| Compound | Symmetry | Functional | Remark | Result |
|---|---|---|---|---|
| chalcopyrite ZnSiAs2 | - | DFT-r2SCAN | - | average volume per atom 21 A^3/atom |
| Ba2InOsO6 | Fm-3m | DFT-r2SCAN | without LO-TO splitting | maximum zone-center phonon frequency (no LO-TO splitting) 792 1/cm |
| CaYCuZn | F-43m | DFT-r2SCAN | - | σ_abs/V for a small spherical nanoparticle in water at λ = 400–700 nm 28 μm²/μm³; σ_abs/V for a small spherical nanoparticle in water at λ = 700–1350 nm 8.2 μm²/μm³ |
| CaGe | Cmcm | Meep, on r2SCAN | - | wire-grid ER (365 nm) 33.0 dB; transmittance of the wire-grid polarizer at 365 nm 64 % |